Computed values

r²SCAN+rVV10 predicts that KHfH$_{2}$Cl$_{8}$ (space group P-1) has a volume of 26.5 Å³/atom.
r2SCAN predicts that DyNiC$_{2}$ (space group Amm2) has a wavelength (dip in reflectance) of 430 nm and a reflectance (dip in reflectance) of 32 %.
r2SCAN gives Y2BiGaO5 (space group P-6m2) a least plasma energy over polarisations of 0.02 eV, a ratio of the second-greatest to the greatest of the three principal plasma energies of 1, a share of sunlight that a flat surface absorbs of 55 %, a transmittance of daylight through a film 10 nm thick of 67 %, a plasmonic quality −ε1/ε2 at 633 nm of 0.00 and a reflectance at 633 nm of 15 %.
r²SCAN + spin-orbit coupling predicts that HfCrGe (space group Pnma) has an orbital moments (spins along c, Cr) of -0.030 μB and an orbital moments (spins along a, Cr) of -0.031 μB.
a calculation of effective masses (r²SCAN on HSE06's structure, without spin-orbit coupling) gives AlTa$_{8}$IO$_{25}$ (space group I-4) an electrons' distance to the next band at their edge of 2.40 eV, a holes' least distance to the next band, among the states near their edge of 0.00 eV, a hole mass in the lightest direction of 2.45 mₑ, a hole mass in the heaviest direction of 3.73 mₑ, a distance from the holes' edge to the other spin's of 0.00 eV and a holes' distance to the next band at their edge of 0.20 eV.
optB88-vdW gives Hg$_{3}$Al$_{3}$S$_{3}$I$_{2}$Br (space group P31m) a hole mass (harmonic mean over directions) of 0.706 m_e, a shear modulus (Hill average) of 11.00 GPa, a Young's modulus (Hill average) of 28.12 GPa, a highest zone-centre vibration of the computed cell of 467.5 cm⁻¹, an energy of mixing from HgAlSBr and HgAlSI in the P3m1 structure of -4.530 meV/atom and a Poisson's ratio (Hill average) of 0.278.
r2SCAN gives Ca$_{2}$Ge$_{7}$O$_{16}$ (space group P-4b2) an electron Frohlich coupling of 1.79, an electron polaron binding of 125 meV, an electron polaron mass of 0.54 m_e and a mean longitudinal polar phonon of 68 meV.
r²SCAN+rVV10 predicts that In$_{8}$As$_{7}$N (space group F-43m) has a shear modulus of 27 GPa and a Young's modulus of 71 GPa.
r2SCAN predicts that calcium thiosilicate (Ca$_{2}$SiS$_{4}$) (space group P2$_{1}$/m) has a field gradient Vzz (Si) of -0.40 ×10²¹ V/m² and a field gradient's asymmetry (Si) of 0.73.
r²SCAN+rVV10 gives C$_{4}$H$_{6}$S$_{3}$ (space group P2$_{1}$/c) an energy above hull of 113 meV/atom, a cohesive energy of 4.20 eV/atom and a density of 1.61 g/cm³.
HSE06 predicts that SrLa3NiCoO8 (space group Pm) has an electronic permittivity of 5.10, a refractive index of 2.26, a birefringence of 0.143, a reflectance below the gap of 0.149 and an electronic polarisability of 25.7 Å³ per formula unit.
r2SCAN predicts that YAgGa (space group P-6m2) has a plasma frequency of 3.52 eV, a rms Fermi velocity of 5.57 ×10⁵ m/s, a resistivity times mean free path of 23.6 ×10⁻¹⁶ Ω m², a lowest plasma frequency of 3.33 eV, a highest plasma frequency of 3.87 eV and a resistivity times mean free path along best axis of 16.9 ×10⁻¹⁶ Ω m².